First-principles data

In4Te2S (Pnnm), temperature: 600, bands: hse06 by Boltzmann transport at a constant relaxation time (r2SCAN's bands fitted to HSE06's, with spin-orbit coupling) => undoped Seebeck coefficient at 600 K -163 μV/K